Simulation summary

SrCuAs (P63/mmc), Cu vacancy, in the growth that favours it most by r2SCAN with HSE06 band edges -> formation energy (charge 0, Fermi level at VBM) -0.04 eV, formation energy (charge -1, Fermi level at VBM) -0.04 eV
MgZnSe2 (Pmn21), Se vacancy, site 2a at 0 0.38 0.26, in the growth that favours it most by r2SCAN+rVV10 with HSE06 band edges (remark: further charges may be stable) -> formation energy (charge +2, Fermi level at VBM) -0.67 eV, formation energy (charge +1, Fermi level at VBM) 1.18 eV, formation energy (charge 0, Fermi level at VBM) 2.44 eV, formation energy (charge -1, Fermi level at VBM) 5.20 eV, formation energy (charge -2, Fermi level at VBM) 7.95 eV
hexagonal CdSe (cadmium selenide) (P6₃mc), vacant Se site (Vac(Se)), Wyckoff 2b, x = 1/3, y = 2/3, z = 0.44, at the chemical potential limit most favourable to the defect by r2SCAN+rVV10 with HSE06 band edges (remark: further charges may be stable) -> formation energy (charge +2, Fermi level at VBM) -0.36 eV, formation energy (charge 0, Fermi level at VBM) 1.33 eV
orthorhombic Ca₅Ga₂Sb₆ (calcium gallium antimonide) (Pbam), Sb-site Se (Se(Sb)), Wyckoff site 4h, x = 0.16, y = 0.09, z = 0.5, growth conditions giving the lowest defect formation energy by r2SCAN+rVV10 with HSE06 band edges (remark: further charges may be stable) -> formation energy (charge +1, Fermi level at VBM) 0.94 eV, formation energy (charge -1, Fermi level at VBM) 1.64 eV
tetragonal AgZn₂AlTe₄ (silver zinc aluminum telluride) (I4̄2m), vacant Zn site (Vac(Zn)), at the allowed chemical potentials that minimize its formation energy by r2SCAN+rVV10 with HSE06 band edges -> formation energy (charge +2, Fermi level at VBM) 2.51 eV, formation energy (charge 0, Fermi level at VBM) 1.77 eV, formation energy (charge -1, Fermi level at VBM) 1.88 eV, formation energy (charge -2, Fermi level at VBM) 2.31 eV
y-Y₂Si₂O₇, Si-site As (As(Si)), site 2e, (x, y, z) = (0.71, 0.25, 0.13), μ limit with the lowest defect E_form by r2SCAN with HSE06 band edges -> formation energy (charge +1, Fermi level at VBM) -2.32 eV, formation energy (charge -1, Fermi level at VBM) 4.58 eV
monoclinic SrGa₂O₄ (strontium gallium oxide) (P2₁/c), Ga on the Sr site (Ga(Sr)), site 4e, (x, y, z) = (0.22, 0.61, 0.23), μ limit with the lowest defect E_form by r2SCAN with HSE06 band edges -> formation energy (charge 0, Fermi level at VBM) 2.27 eV, formation energy (charge -1, Fermi level at VBM) 5.42 eV
rhombohedral ordered BaSe₀.₅S₀.₅ (R3̄m), Ba-site La (La(Ba)), at the allowed chemical potentials that minimize its formation energy by r2SCAN+rVV10 with HSE06 band edges (remark: further charges may be stable) -> formation energy (charge +1, Fermi level at VBM) -2.43 eV, formation energy (charge 0, Fermi level at VBM) 0.43 eV